Simulation summary

Crystal; Space group; System; Functional; Result
SnSi5; Imm2; uniaxial strain ∥ [001]: -1.5%; GFN1-xTB (tight binding); "energy relative to the unstrained cell 1.267 meV/atom; uniaxial stress, positive in tension -1.148 GPa"
Ca2Sn3O8; C2/m; uniaxial strain ∥ [010]: -1%; optB88-vdW; "energy relative to the unstrained cell 0.719 meV/atom; uniaxial stress, positive in tension -1.594 GPa"
B3 beryllium telluride; -; uniaxial strain ∥ [110]: -1.5%; PBEsol; "energy relative to the unstrained cell 1.808 meV/atom; uniaxial stress, positive in tension -1.630 GPa"
Zr2Co2Sn; P4/mbm; +3% uniaxial strain along [001]; MACE-MPA-0 (machine-learned potential); "energy relative to the unstrained cell 3.630 meV/atom; uniaxial stress, positive in tension 2.104 GPa"
AlB3N4; P-4m2; +3% axial strain along [110] at fixed cross-section; GFN1-xTB (tight binding); "energy relative to the unstrained cell 9.832 meV/atom; uniaxial stress, positive in tension 14.42 GPa"
BeHgZn2S4; R3m; uniaxial strain ∥ [1-100]: -0.75%; PET-OMAD-S+D3(BJ) (machine-learned potential); "energy relative to the unstrained cell 0.250 meV/atom; uniaxial stress, positive in tension -0.569 GPa"
WPd8; I4/mmm; +2.4% [100]/[001] shear strain; GFN1-xTB (tight binding); "energy relative to the unstrained cell 1.633 meV/atom; shear stress 1.388 GPa"
SnGeO4; I-4m2; +2% biaxial strain in the (001) plane, other dimensions held; r2SCAN; "energy relative to the unstrained cell 10.66 meV/atom; mean in-plane stress, positive in tension 7.251 GPa"
BaSeBr; Immm; uniaxial strain ∥ [010]: -1.5%; PBEsol; "energy relative to the unstrained cell 0.479 meV/atom; uniaxial stress, positive in tension -0.292 GPa"
palladium diselenide; Pa-3; uniaxial strain ∥ [010]: +1%; TM; "energy relative to the unstrained cell 0.109 meV/atom; uniaxial stress, positive in tension 0.209 GPa"
InGa2AlO6; R-3; ε_biax = -0.75% in the (0001) plane; r2SCAN+D3(BJ)-ATM; "energy relative to the unstrained cell 1.945 meV/atom; mean in-plane stress, positive in tension -4.018 GPa"
2H-indium monoarsenide; -; +1.6% biaxial strain in (10-10), no Poisson relaxation; GFN1-xTB (tight binding); "energy relative to the unstrained cell 5.150 meV/atom; mean in-plane stress, positive in tension 1.780 GPa"